Sn4Pd2Ce in #63
functional: r2SCAN
electrons per atom (filled shells, Ce 5d): 2.2
band centre from the Fermi level (filled shells, Ce 5d): -2.20 eV
electrons per atom (filled shells, Ce 4f): 1.2
band centre from the Fermi level (filled shells, Ce 4f): -0.45 eV
electrons per atom (filled shells, Pd 4d): 9.3
band centre from the Fermi level (filled shells, Pd 4d): -3.60 eV

Ba$_2$SrCu$_2$ in P4/mbm
functional: r2SCAN
electrons per atom (filled shells, Ba 5p): 6.0
band centre from the Fermi level (filled shells, Ba 5p): -14.29 eV
electrons per atom (filled shells, Cu 3d): 9.9
band centre from the Fermi level (filled shells, Cu 3d): -2.77 eV

CaPd$_2$P in Cmcm
functional: r2SCAN
electrons per atom (filled shells, Pd 4d): 9.4
band centre from the Fermi level (filled shells, Pd 4d): -3.19 eV
electrons per atom (filled shells, P 3p): 3.9
band centre from the Fermi level (filled shells, P 3p): -4.18 eV

Ba$_2$Pd$_3$Sn$_4$Ge in P$\bar{4}$m2
functional: r2SCAN
electrons per atom (filled shells, Ba 5p): 6.0
band centre from the Fermi level (filled shells, Ba 5p): -13.58 eV
electrons per atom (filled shells, Pd 4d): 9.4
band centre from the Fermi level (filled shells, Pd 4d): -3.08 eV
electrons per atom (filled shells, Sn 5s): 1.5
band centre from the Fermi level (filled shells, Sn 5s): -7.27 eV